Calculated properties

With OFR2, we obtain for Hf2Ta3Rh (R-3m) a density of states within about 0.2 eV of the Fermi energy of 0.441 states/eV per atom.

With r²SCAN, we obtain for cubic MoNbTa2 (F-43m) a D(E_F) of 1.03 per eV per atom.

With r²SCAN, we obtain for tetragonal Zn5TiHf2 (I4/mmm) a L* (CIELAB colour) of 78, an a* of 3, a b* (CIELAB color) of 2 and a C* (CIELAB color) of 4.

Calculations on a-Zn0.8Al0.11In0.09Ox with r²SCAN (remark: a learned potential made the glass) yield a static dielectric constant of 11.771.

Calculations on monoclinic Ga6PtNi (C2/m) with r²SCAN yield a L* (CIELAB colour) of 85, an a* of -1, a b* (CIELAB color) of 3 and a C* (CIELAB color) of 3.

Calculations on C10H11N3O2S (Cc) with r2SCAN+rVV10 yield an energy above the convex hull of 223 meV per atom, an atomization energy per atom of 4.83 eV atom⁻¹ and a mass per unit volume of 1.51 g/cc.

With PET-OMat-S (machine-learned potential), we obtain for PtAu5 (C2/m) an average volume per atom of 17 Å³/atom.

Calculations on orthorhombic NbCsB2O6 (Pmn21) with r²SCAN yield a formation energy from the elements of -2.7 eV atom⁻¹.

Calculations on breathing pyrochlore Cr4GaCuS8 with r2SCAN and HSE06 yield an ε_∞ of 8.16, an ionic part of the relative permittivity of 2.17, a refractive index (RI) of 2.86, a birefringence of 0.000, a R (below E_g) of 0.232 and a clamped-ion polarisability of 41.3 Å³ per formula unit.

Calculations on tetragonal ZnNb2Ta3 (P4/mmm) with r²SCAN yield an average volume per atom of 17 Å³/atom.

Calculations on Sr5MgSe4S2 (C2/m) with r²SCAN yield an average volume per atom of 28 Å³/atom.

Calculations on Nd replacing Mg (Nd_Mg) in monoclinic Sn2Mg2As3P (C2) with HSE06 (remark: 4f levels left out) yield an E(+/0) - E_VBM of 1.47 eV and an E_CBM - E(+/0) of 0.01 eV.

Calculations on γ-UNa2F6 with r2SCAN+U yield a U 6d orbital occupancy per atom of 1.1, a centre of gravity of the occupied U 6d states with respect to the top of the valence band of -5.75 eV, a U 5f orbital occupancy per atom of 2.6, a centre of gravity of the occupied U 5f states with respect to the top of the valence band of -1.11 eV, a F 2p orbital occupancy per atom of 5.5 and a centre of gravity of the occupied F 2p states with respect to the top of the valence band of -4.66 eV.

With r²SCAN, we obtain for monoclinic Ca6SeS5 (C2/m) (at T = 600 K) a 100 × F_cubic/F_harmonic at classical thermal displacements of 25 and a four-phonon percentage of the total scattering rate of heat-carrying phonons of 15.

Calculations on electrons in the conduction band of monoclinic Rb3CoC6N6 (P21/c) with r2SCAN + SOC (remark: The electrons are so heavy that they may hop rather than move in bands, which the calculation assumes) yield a Seebeck coefficient S at T = 600 K and doping concentration 1e+18 cm⁻³ of -796 uV/K, a Seebeck coefficient S at T = 600 K and doping concentration 1e+19 cm⁻³ of -598 uV/K, a Seebeck coefficient S at T = 600 K and doping concentration 1e+20 cm⁻³ of -399 uV/K and a Seebeck coefficient S at T = 600 K and doping concentration 1e+21 cm⁻³ of -195 uV/K.

With r²SCAN, we obtain for Ta3Nb4Sn (P4/mmm) an average net Bader charge per Ta atom of -0.04 e, an average net Bader charge per Nb atom of 0.23 e and an average net Bader charge per Sn atom of -0.82 e.